HSE06 + spin-orbit coupling run on tetragonal AgInSe2 finished: electrical conductivity per relaxation time σ/τ of the undoped material at 600 K = 0.00050 ×10¹⁸ per Ω m s, electrical conductivity per relaxation time σ/τ of the undoped material at 900 K = 0.018 ×10¹⁸ per Ω m s
r2SCAN+rVV10 run on gold(111)/1L-MoSe2 junction finished: work of adhesion W_adh for rigid separation = 0.672 J/m^2, sheet-to-surface distance = 2.855 Å, WF of the contact = 5.236 eV, sheet-induced vacuum level shift = -0.685 eV
PET-OMat-S+D3(BJ) (machine-learned potential) run on ordered In0.25Ga0.75Sb in No. 215 finished: average volume per atom = 30 Å^3/atom
PBEsol run on V2MoO8 in Cmm2, -1% uniaxial strain along [100] finished: min. optical phonon freq. at Γ (imag. as negative) = -86.09 cm-1, one-third of the trace of the high-frequency dielectric tensor = 6.323, directionally averaged long-wavelength refractive index = 2.514
r²SCAN run on B4ScTa in No. 191 finished: avg. Bader vol. (Sc) = 9.3 Å3, avg. Bader vol. (Ta) = 11.5 Å3, avg. Bader vol. (B) = 9.0 Å3
r2SCAN with HSE06 band edges run on CdF6Pd in No. 148, point defect Ag_{Cd}, in the growth limit that most favours this defect finished: E_f(q = 0, E_F = E_VBM) = 0.03 eV, E_f(q = -1, E_F = E_VBM) = 2.70 eV
r2SCAN+rVV10 run on C2H7N4NaO2 in Pnma finished: m_e* (DOS) = 9.7 m₀, effective density of states in the conduction band at 300 K = 7.6e+20 cm^-3, energy separation between the two lowest conduction bands = 0.00 eV, hole mass = 9.9 m₀, hole DOS effective mass = 12 m₀, effective density of states for holes at T = 300 K = 1.1e+21 cm^-3
r²SCAN run on L12 Rh3V, 600 K (remark: metallic, and in good metals electrons carry most of the heat; by r2SCAN, their part is 70 W/(m K) at 300 K; the lattice part leaves out scattering by electrons, so may be too high) finished: lattice thermal conductivity = 7.1 W/mK, lattice thermal conductivity κ_l in the absence of isotopic disorder = 7.1 W/mK, lattice thermal conductivity at a grain size of 100 nm = 6.4 W/mK, lattice thermal diffusivity (D_lat) = 2.4 mm²/s, C_V per unit volume = 3.03 MJ/(m³ K), heat-capacity-weighted anharmonic linewidth-to-frequency ratio in percent = 1.8
r²SCAN run on AlGdO3 perovskite in No. 62 finished: E above hull = 0.0 meV atom⁻¹, cohesive energy per atom = 6.81 eV per atom, crystal density = 7.44 g/cm³; vs lab value: density = 7.4 g/cm³ (perovskite, theoretical full density)
r²SCAN run on N5Nb4 in No. 87, uniaxial [100] strain of -0.75% finished: min. optical phonon freq. at Γ (imag. as negative) = 130.8 cm-1
r2SCAN+U run on Mn3O4 in No. 88 finished: m_e* (DOS) = 5.0 m₀, effective density of states in the conduction band at 300 K = 2.8e+20 cm^-3, energy distance to the next-lowest conduction band with the same spin orientation = 0.02 eV, hole mass = 11 m₀, hole DOS effective mass = 12 m₀, effective density of states for holes at T = 300 K = 1.1e+21 cm^-3
r2SCAN with HSE06 band edges run on LuO6Y3 in No. 5, point defect Y_{i} (remark: further charges may be stable) finished: (2−/−) charge transition level above the VBM = 5.13 eV, (2−/−) charge transition level below the CBM = 0.47 eV
r2SCAN+rVV10 run on C16H16CuN2S4 in No. 14 finished: energy separation between the spin-up and spin-down valence band maxima = 1.26 eV, onset of opposite-spin states above the bottom of the conduction band = 1.06 eV
r2SCAN+rVV10 run on CaCoLaNi in No. 38 finished: near-Fermi-level density of states (DOS, window half-width ≈ 0.2 eV) = 0.639 states/eV per atom, average Fermi velocity = 2.371 10⁵ m/s
r2SCAN+rVV10 run on monolayer TiS3 on Ni(111) (remark: the sheet didn't stay whole) finished: work of adhesion W_adh for rigid separation = 2.440 J/m^2, sheet-to-surface distance = 1.941 Å, WF of the contact = 4.935 eV, sheet-induced vacuum level shift = 0.075 eV
r²SCAN run on CaNi4Si4Y in No. 123 finished: modulus of rigidity = 71.8 GPa, Young's modulus E = 182 GPa, Poisson's ratio = 0.27, crystal density = 5.29 g/cm³, bulk modulus B = 129 GPa, universal anisotropy = 0.21